First-principles data

compound	space group	case	method	remark	result
monoclinic K2Cu2PaSe4	C2/m	-	r2SCAN+rVV10	-	electron mass (at 4° from c) 0.82 m_e; electron mass (along b) 3.6 m_e; electron mass (at 4° from the normal to the bc plane) 9.4 m_e
La2PdAu	Pmc21	-	r²SCAN	-	mean Bader basin volume (La) 23.9 Å³; mean Bader basin volume (Pd) 28.3 Å³; mean Bader basin volume (Au) 30.5 Å³
monoclinic K2CaThSe4	P2/m	-	r2SCAN+rVV10	-	rms displacement along one axis at 298 K (K) 0.130 Å; rms displacement along one axis at 298 K (Ca) 0.105 Å; rms displacement along one axis at 298 K (Th) 0.087 Å; rms displacement along one axis at 298 K (Se) 0.101 Å
hexagonal Ni3InGe2	P6/mmm	-	r²SCAN	metallic, and in good metals electrons carry most of the heat	bulk over shear modulus 2.14; longitudinal sound speed 5.34 km/s; transverse sound speed 2.86 km/s; mean sound speed 3.20 km/s; Debye temperature 389 K; minimum lattice thermal conductivity 1.0 W/(m K)
cubic MnCoRhAl	F-43m	-	r²SCAN	-	wavelength (dip in reflectance) 410 nm; reflectance (dip in reflectance) 47 %
cubic BaZr3O4F6	Fm-3m	at 600 K	r²SCAN	-	frequency below which heat is carried (50%) 67 cm-1; frequency below which heat is carried (90%) 228 cm-1
rhombohedral Ti3NbSe8	R-3m	-	r2SCAN+rVV10	-	mean Bader charge (Ti) 1.68 e; mean Bader charge (Nb) 1.71 e; mean Bader charge (Se) -0.84 e
tetragonal Cd2SiS4	I-42m	-	HSE	-	calculated band gap 3.29 eV
FrTl2IF2	P21/m	-	r2SCAN+rVV10	-	energy above hull 26 meV/atom; density 7.11 g/cm³; formation energy with spin-orbit coupling -1.759 eV/atom
triclinic GeSi15	P-1	-	r²SCAN	-	energy above hull 2 meV/atom; cohesive energy 4.62 eV/atom; density 2.52 g/cm³
orthorhombic Sr4CoNbO8	Cmmm	-	r²SCAN	-	magnetic moment 0.00 μB per atom
Nb3Te(100)/Sr3P4(010)	-	-	r2SCAN+rVV10	this method failed a lab check: work of separation	work of separation 2.11 J/m²
HfZrRu2Sb2	P-4m2	-	HSE	-	density of states within about 0.4 eV of the Fermi level 0.907 states/eV per atom; highest zone-centre vibration of the computed cell 206.1 cm⁻¹; energy of mixing from HfRuSb and ZrRuSb in the F-43m structure -0.663 meV/atom
triclinic AuSe4S2Cl2	P-1	-	r2SCAN+rVV10	-	field gradient Vzz (S) -27.0 ×10²¹ V/m²; field gradient's asymmetry (S) 0.42; quadrupole coupling size (S) 45.3 MHz; highest NQR line (S) 23.3 MHz; field gradient Vzz (Cl) 18.1 ×10²¹ V/m²; field gradient's asymmetry (Cl) 0.04
crystalline HfNbC2 deposited on amorphous HfO2, with 4.5 O/nm² at the interface	-	-	r2SCAN with HSE06 band edges	a learned potential made the glass; doubtful	hole barrier 4.204 eV
Na2FeO4	Cmcm	-	r2SCAN+U	-	magnetic moment 0.00 μB per atom